First-principles data

According to r²SCAN+rVV10, C$_{17}$H$_{17}$NO$_3$ (space group P2$_1$/m, No. 11) has an electron effective mass at 4° from the a axis of 4.9 m0, a m$_e$*[010] of 12 m0 and an electron effective mass in a direction tilted 4 degrees from the perpendicular to the ab plane of 43 m0.
At the DFT-r2SCAN level, C2 Ga2 Nb1 V3 (space group P3m1, No. 156) shows a small-sphere absorption in water over the 400–700 nm range of 11 μm²/μm³ and a small-sphere absorption in water over the 700–1350 nm range of 5.5 μm²/μm³.
At the HSE06+D3 level, Ba3 O13 V4 (space group C2/c, No. 15) shows a computed minimum direct band gap of 4.78 eV.
According to DFT-r2SCAN, LaNiZnAl (space group R3m) has a small-sphere absorption in water over the 400–700 nm range of 22 μm²/μm³ and a small-sphere absorption in water over the 700–1350 nm range of 5.5 μm²/μm³.